DFT results

With r²SCAN, we obtain for orthorhombic SrGa$_{2}$S$_{4}$ [Fddd] a cell volume (Z = 32) of 5311 Å³ and a volume per atom of 23.71 Å³. With HSE06, we obtain for monoclinic CsSr$_{3}$Cu$_{11}$AuO$_{16}$ [C2/m] a unit cell volume (64 atoms) of 937.0 Å³ and a volume per atom of 14.64 Å³. With SCAN, we obtain for hexagonal TiN [P6$_{3}$/mmc] a unit cell volume of 38.00 Å³ and a number of formula units Z of 2. With GGA-PBEsol, we obtain for orthorhombic Cs$_{4}$Ge(P$_{2}$Se$_{6}$)$_{2}$ [Pca2$_{1}$] (remark: it relaxed far from the starting structure) a cell volume V (Z = 4) of 2674 Å³.